When Ti$_{2}$Mn$_{2}$Ir$_{2}$GaAl (P-4m2, tetragonal) is calculated with PBEsol+DMFT, the electronic heat capacity coefficient γ is 46.816 mJ/(mol K²).
We ran PBEsol+DMFT on LaNiSb (P6$_{3}$/mmc, hexagonal) (+2.4% (10-10) biaxial strain) and found that its electronic heat capacity coefficient γ is 4.089 mJ/(mol K²).
When HfFeIr$_{2}$ (P4/mmm, tetragonal) is calculated with PBEsol+DMFT, the electronic heat capacity coefficient γ is 37.752 mJ/(mol K²).
When CrC (Fm-3m) (+1.6% biaxial strain in the (110) plane, other dimensions held) is calculated with PBEsol+DMFT, the electronic heat capacity coefficient γ is 11.444 mJ/(mol K²).
When cubic Laves phase TaCo$_{2}$ is calculated with PBEsol+DMFT, the electronic heat capacity coefficient γ is 19.548 mJ/(mol K²).
When Sc$_{5}$RhZn$_{4}$ (P4/mmm, tetragonal) is calculated with PBEsol+DMFT, the electronic heat capacity coefficient γ is 20.11 mJ/(mol K²).
When MnCo7 (Fm-3m) (at 6 GPa) is calculated with PBEsol+DMFT, the electronic heat capacity coefficient γ is 86.56 mJ/(mol K²).
We ran PBEsol+DMFT on a (110) slab of IrCo$_{2}$Al (around 7 Å in thickness) and found that its electronic heat capacity coefficient γ is 21.260 mJ/(mol K²).